First-principles data

tetragonal Pt$_{12}$AgSn$_3$ in P4/mmm by r2SCAN => density of states at the Fermi level 0.66 per eV per atom
tetragonal TiMo$_5$Ga$_2$ in P$\bar{4}$m2 by r2SCAN => density of states at the Fermi level 0.55 per eV per atom
tetragonal La$_2$Rh$_3$CuSi$_4$ in P$\bar{4}$m2 by r2SCAN => density of states at the Fermi level 0.67 per eV per atom
rhombohedral As$_{16}$Te$_3$ in R$\bar{3}$m by r2SCAN+rVV10 => density of states at the Fermi level 0.094 per eV per atom
Sc2MoFe3 in P63/mmc by r2SCAN => density of states at the Fermi level 0.84 per eV per atom
La2Zn3In in Fmmm by r2SCAN => density of states at the Fermi level 0.68 per eV per atom
rhombohedral LaScSb$_2$ in R$\bar{3}$m by r2SCAN+rVV10 => density of states at the Fermi level 0.13 per eV per atom
orthorhombic Pd$_5$Al$_6$ in Immm by r2SCAN => density of states at the Fermi level 0.30 per eV per atom
hexagonal LaNiAs in P6$_3$/mmc by r2SCAN => density of states at the Fermi level 0.31 per eV per atom
tetragonal AcRuSiH in P4/nmm by r2SCAN => density of states at the Fermi level 0.26 per eV per atom
Sr2ScPt4Sn3 in P-4m2 by r2SCAN => density of states at the Fermi level 0.50 per eV per atom
tetragonal Y$_2$FePt$_9$ in P4/mmm by r2SCAN => density of states at the Fermi level 0.61 per eV per atom
Sr2MnRh4As3 in P-4m2 by r2SCAN => density of states at the Fermi level 0.47 per eV per atom
RaCrN2 in Cmce by r2SCAN => density of states at the Fermi level 0.17 per eV per atom
monoclinic LaMg$_3$Zn in P2$_1$/m by r2SCAN => density of states at the Fermi level 0.75 per eV per atom
orthorhombic ScMg$_2$In in Cmcm by r2SCAN => density of states at the Fermi level 0.44 per eV per atom
orthorhombic YbCoGe$_2$ in Cmcm by r2SCAN => density of states at the Fermi level 0.86 per eV per atom
orthorhombic VRh$_3$Pt$_2$ in Cmmm by r2SCAN => density of states at the Fermi level 0.83 per eV per atom
monoclinic BaPd$_2$SnBi in P2$_1$/m by r2SCAN+rVV10 => density of states at the Fermi level 0.41 per eV per atom
tetragonal Pd$_2$AgAl$_3$ in P4/mmm by r2SCAN => density of states at the Fermi level 0.24 per eV per atom
Pt5Bi2 in C2/c by r2SCAN => density of states at the Fermi level 0.55 per eV per atom
tetragonal MgTiCu$_4$ in P4/mmm by r2SCAN => density of states at the Fermi level 0.44 per eV per atom
tetragonal MgTiIrPt in I$\bar{4}$m2 by r2SCAN => density of states at the Fermi level 0.27 per eV per atom
hexagonal Au$_3$In in P6$_3$/mmc by r2SCAN => density of states at the Fermi level 0.33 per eV per atom
cubic BaCu$_4$F$_{12}$ in Im$\bar{3}$m by r2SCAN => density of states at the Fermi level 0.099 per eV per atom
rhombohedral MnFeZnN in R3m by r2SCAN => density of states at the Fermi level 0.50 per eV per atom
tetragonal YFeRuP$_2$ in I$\bar{4}$m2 by r2SCAN => density of states at the Fermi level 0.42 per eV per atom
Nb4SiC2 in Cmcm by r2SCAN => density of states at the Fermi level 0.36 per eV per atom
tetragonal Ta$_2$RhAu in P4mm by r2SCAN => density of states at the Fermi level 0.52 per eV per atom
tetragonal Zr$_4$FeZn$_3$ in P4/mmm by r2SCAN => density of states at the Fermi level 0.49 per eV per atom
La3Al4Si2 in C2/m by r2SCAN => density of states at the Fermi level 0.33 per eV per atom
Y2AlSn in Amm2 by r2SCAN => density of states at the Fermi level 0.64 per eV per atom